First-principles data

Ni2CuSn [I4/mmm], +2% (001) biaxial strain / PET-MAD-S 1.6 (machine-learned potential) / lowest optical-branch frequency at the BZ center (negative for an imaginary mode): 144.3 cm^-1
HfW2S2Se4 [P3m1] / rVV10 / lowest optical-branch frequency at the BZ center (negative for an imaginary mode): 20.62 cm^-1